Simulation summary

Co2Ni5Pt4 (C2/m)
functional: DFT-r2SCAN
energy above the convex hull: 99 meV per atom
atomization energy per atom: 5.06 eV atom⁻¹
DOS at E$_{F}$: 0.90 per eV per atom
unenhanced Sommerfeld coefficient γ: 23.3 mJ/(mol K²)
theoretical density: 14.09 g/cm3
heat of formation with spin-orbit effects included: -0.015 eV atom⁻¹